First-principles data

| compound | symmetry | theory | magnetic moment per atom [Bohr magnetons per atom] |
|---|---|---|---|
| TaAl3 | R-3m | r2SCAN | 0.00 |
| AgMnVSe4 | Imma | r2SCAN+rVV10 | 0.72 |
| TiSi10P12 | P3m1 | r2SCAN | 0.00 |
| PbYbF5 | C2/c | r2SCAN | 0.14 |
| BaRuV2O8 | P-3 | r2SCAN | 0.00 |
| Mn2Be17 | R-3m | r2SCAN | 0.28 |
| CuCrP2S6 | P2_1/c | r2SCAN+rVV10 | 0.00 |
| Ca3PbBr8 | P6_3mc | HSEsol | 0.00 |